DFT results

At the PBEsol on HSE06 bands level, electrons in the conduction band of rhombohedral yttrium oxyfluoride (space group R-3m, no. 166) (remark: Along at least one direction, the mobility isn't converged; The power factor isn't converged with the carriers' mesh of wavevectors) shows an a-axis drift mobility (300 K) of 14 cm2/V·s and a drift mobility along the c axis at 300 K of 0.058 cm2/V·s.